First-principles data

orthorhombic Zn₄S₂SeTe in No. 38 | SevenNet-0+D3(BJ) (machine-learned potential) | lowest ω_opt(Γ) (< 0 if imaginary): 47.97 cm^-1
orthorhombic Y₃CSb in No. 63 | r²SCAN | elastic stiffness constant C11: 141 GPa | elastic stiffness constant C12: 46.1 GPa | elastic stiffness constant C13: 53.7 GPa | elastic stiffness constant C22: 104 GPa | elastic stiffness constant C23: 62.9 GPa | elastic stiffness constant C33: 170 GPa